Simulation summary

[r²SCAN] Sr2Ni2ZrS5 [C2/m]: DOS(EF) = 0.35 per eV per atom
[r²SCAN] Mg5InSn6 [Immm, #71]: interband part of Im ε(ω) at a photon energy of 3 eV = 13, interband part of Im ε(ω) at a photon energy of 5 eV = 2.1
[r2SCAN+rVV10] Fm-3m NiSi2(110) on Pm-3m KMgF3(100) (remark: this method failed a lab check: work of separation): W_sep = 0.351 J m-2
[HSE] orthorhombic MgSiN2 [Pna21], Si on Mg's site: ε(2+/0) − Ev = 3.80 eV, Ec − ε(2+/0) = 1.73 eV, ε(0/-) − Ev = 4.79 eV, Ec − ε(0/-) = 0.74 eV, ε(-/2-) − Ev = 4.89 eV, Ec − ε(-/2-) = 0.64 eV
[HSE] Ca3Ga3Ge2SbO14 [P321, #150], on the lattice of Sr3Ga3Ge2SbO14: lowest q = 0 optical phonon frequency ν_opt (minus sign if imaginary) = -48.53 1/cm
[r²SCAN] HfTiCoRh [F-43m, #216]: volume scaling exponent of the magnetic moment = 1.11, K = 173 GPa
[r2SCAN with HSE06 band edges] γ-Si3N4 [Fd-3m], P on Si's site, site 8a at 0.12 0.12 0.12, in the growth that favours it most: formation energy in the +1 charge state with the Fermi level at the valence band maximum = -1.67 eV, formation energy in the -1 charge state with the Fermi level at the valence band maximum = 7.01 eV
[HSE06 + SOC] GaV3O9 [C2/c, #15], p-type transport (remark: The holes are so heavy that they may hop rather than move in bands, which the calculation assumes): S (300 K, doping 1e+18 cm⁻³) = 751 μV K⁻¹, S (300 K, doping 1e+19 cm⁻³) = 553 μV K⁻¹, S (300 K, doping 1e+20 cm⁻³) = 354 μV K⁻¹, S (300 K, doping 1e+21 cm⁻³) = 154 μV K⁻¹